Computed values

At the r2SCAN+U+rVV10 level, FeZrI$_{6}$ (P$\bar{3}$1m) shows a volume of 37 Å³ per atom.